First-principles data

* monoclinic Ru2PtCuAl2 [No. 5]: r²SCAN conventional cell volume (12 atoms) 164.0 Å³
* orthorhombic Sc2Se3 [No. 62]: r²SCAN+rVV10 volume of the unit cell (Z = 4) 450.2 Å³
* β-brass (CuZn): r²SCAN unit cell volume (2 atoms) 25.10 Å³, volume per atom 12.55 Å³
* hexagonal Rb2Nb3Tc3Te6 [No. 174]: r²SCAN unit cell volume (Z = 1) 405.7 Å³
* monoclinic RbBeAs [No. 12]: r²SCAN+rVV10 unit cell volume 312.0 Å³, number of atoms in the cell 12, volume per atom 26.00 Å³
* monoclinic Mg8Ni5PdCu2 [No. 10]: EAM (force field) volume of the unit cell 272.9 Å³, number of formula units Z 1
* tetragonal RbAgI2 [No. 119]: HSE conventional cell volume 321.4 Å³, number of atoms in the cell 8
* tetragonal WCrN [No. 129]: MACE-MPA-0 (machine-learned potential) unit-cell volume 65.57 Å³, number of formula units Z 2
* ScYO3 [R-3]: GGA-PBEsol unit cell volume (hexagonal axes) 423.1 Å³, number of atoms in the cell 30
* rock salt RbI: GGA-PBEsol volume of the conventional unit cell 388.9 Å³, number of atoms in the cell 8
* cubic LaPbAlTiO6 [No. 216]: GGA-PBE cell volume V (Z = 4) 470.7 Å³
* anatase-type SnO2 [No. 141]: GGA-PBEsol unit cell volume 165.4 Å³, number of atoms in the cell 12
* wurtzite ZnS [No. 186]: vdW-DF3-opt2 volume of the unit cell 78.29 Å³, number of formula units Z 2
* Co2Pt3 [I4/mmm]: r²SCAN unit cell volume (10 atoms) 137.5 Å³, volume per atom 13.75 Å³
* Sc2Mo3O12 [Pbcn]: r²SCAN volume of the conventional unit cell (Z = 4) 1234 Å³, volume per atom 18.15 Å³
* cubic TiC: GFN1-xTB (tight binding) cell volume V (8 atoms) 78.39 Å³, volume per atom 9.799 Å³